First-principles data

Ti6GaC4 (Cmcm); DFT-r2SCAN; cell volume (Z = 4): 525.8 Å³; volume per atom: 11.95 Å³
BaSc₄Fe₂Sb₂ (P4/mmm, #123); DFT-r2SCAN; volume of the conventional unit cell: 223.4 Å³; number of formula units Z: 1
GaAl₃N₄ (Cm, #8); DFT-PBEsol; conventional cell volume: 171.0 Å³; number of formula units Z: 2
Ca₂Rh₃Pt₂B₄ (Fmmm, #69); SevenNet-0 (machine-learned potential); unit cell volume: 629.6 Å³; number of atoms in the cell: 44
ScZr₁₁N₁₆ (Cm, #8); DFT-r2SCAN; cell volume V (56 atoms): 758.8 Å³
KAgPdBr₆ (R3, #146); r2SCAN+rVV10; cell volume V (hexagonal axes): 786.0 Å³; number of atoms in the cell: 27
Al₂SbP (P4̄m2, #115); DFT-PBEsol; volume of the conventional unit cell: 98.23 Å³; number of atoms in the cell: 4
columbite TiO₂; MACE-MPA-0 (machine-learned potential); volume of the unit cell (12 atoms): 126.9 Å³
LuNiC₂ (P4/nmm, #129); DFT-PBEsol; conventional cell volume: 85.12 Å³; number of formula units Z: 2
ScCoMnGe₂ (F222, #22); MACE-MPA-0 (machine-learned potential); volume of the unit cell: 308.1 Å³; number of formula units Z: 4; volume per atom: 15.41 Å³
AgPdSn2 (P4/mmm); DFT-PBEsol; unit cell volume (Z = 1): 79.19 Å³
TiCoSi (P6̄2m, #189); MACE-MPA-0 (machine-learned potential); conventional cell volume (9 atoms): 116.4 Å³
PdO₂F (C222₁, #20); DFT-PBEsol; volume of the conventional unit cell: 182.9 Å³; number of atoms in the cell: 16; volume per atom: 11.43 Å³
Nb₅Mo₃ (P4/mmm, #123); DFT-r2SCAN; unit-cell volume: 136.0 Å³; number of formula units Z: 1
TiWSi₄ (Amm2, #38); PET-OMat-S (machine-learned potential); unit cell volume: 170.1 Å³; number of atoms in the cell: 12; volume per atom: 14.18 Å³
BaAgPSe₃ (P2₁/m, #11); DFT-PBEsol; unit cell volume (Z = 2): 285.4 Å³
Sc₂Ge₂Te₅ (P3̄m1, #164); DFT (LDA); conventional cell volume: 244.2 Å³; number of formula units Z: 1
Ca2PdGa6 (P-3m1); DFT-r2SCAN; cell volume: 171.0 Å³; number of formula units Z: 1
Zr₄CN₃ (Cmmm, #65); DFT-PBEsol; unit-cell volume (16 atoms): 192.5 Å³
RbAuTe (P63/mmc); DFT-r2SCAN; volume of the conventional unit cell: 203.3 Å³; number of formula units Z: 2
ZrNi₂Te (Fm3̄m, #225); DFT-PBE; unit cell volume: 262.2 Å³; number of atoms in the cell: 16
Fe₅Co₄Pt (P4/mmm, #123); MACE-MPA-0 (machine-learned potential); volume of the unit cell (10 atoms): 121.6 Å³; volume per atom: 12.16 Å³
CsSnI₃ (Pnma, #62); HSE06+D3 (remark: it relaxed far from the starting structure); unit cell volume: 885.0 Å³; number of atoms in the cell: 20
Sr₃CaS₄ (Pm3̄m, #221); MACE-MPA-0 (machine-learned potential); unit cell volume: 214.3 Å³; number of formula units Z: 1; volume per atom: 26.78 Å³